DFT results

Formula, Symmetry, Case, Functional, Remark, Result
KN₂SO₂F₅, "P2₁/m, #11", -, r²SCAN and r²SCAN+rVV10, has imaginary modes, ε_∞ 2.22; refractive index 1.49; birefringence δ 0.162; reflectivity below the band gap 0.039; clamped-ion polarisability 9.58 Å³ per formula unit; highest polar LO phonon frequency 1466 1/cm
CuAsO₃, "R3̄, #148", -, r²SCAN with spin–orbit coupling, "The undoped crystal's own electrons and holes change the coefficient by 10 μV/K or more up to 10²¹ per cm³ at 300 K, up to 10²¹ at 600 K and up to 10²¹ at 900 K, and the second set's often at heavier doping and lower temperature too. Those values, of which some even have their sign reversed, hang on the overlap, and on giving electrons and holes the same relaxation time. r2SCAN can close a real gap. HSE06 gives these bands a gap of 0.80 eV; The holes are so heavy that they may hop rather than move in bands, which the calculation assumes", thermopower of the undoped material at room temperature assuming DOS-proportional scattering -74 μV/K; thermopower of the undoped material at 600 K assuming DOS-proportional scattering -63 μV/K; thermopower of the undoped material at 900 K assuming DOS-proportional scattering -55 μV/K
Sc₂O₃(100)/SrZrN₂(101̄4) junction, -, -, r²SCAN+rVV10, -, work per unit area to separate the interface into two free surfaces 1.80 J/m^2; closest atomic contact across the interface 2.02 Å; dipole potential step across the interface 0.03 eV
KRb₃Pd₂H₄, "Amm2, #38", -, PBEsol, doubtful, low-frequency dielectric constant 10.2
cubic perovskite BaMoO₃, "Pm3̄m, #221", "under uniaxial strain of -3% in the [111] direction, other dimensions fixed", PBEsol+DMFT, -, largest paramagnetic-state d-shell local moment at long times 0.521 Bohr magnetons; largest instantaneous d-shell magnetic moment 1.778 Bohr magnetons; quasiparticle mass enhancement 1.540
a-Sn–O (33.3 at.% Sn and 66.7 at.% O), -, "Nb_Sn center, ⟨E_f⟩ over sites, E_F = 0 relative to VBM, elemental references bcc niobium and gray tin", r2SCAN, the same calculation in HSE06 failed its lab check; a learned potential made the glass; only 1 of 6 sites gave a value, formation energy of the defect with charge 0 -2.98 eV; formation energy of the defect with charge -1 -1.04 eV
FeCo6Pt, C2/m, -, r2SCAN, -, average Bader charge of Fe 0.27 e; average Bader charge of Co 0.11 e; average Bader charge of Pt -0.93 e
B2 TmIr, -, -, r2SCAN, -, wavelength of the dip in reflectivity 440 nm; reflectance at the dip minimum 23 %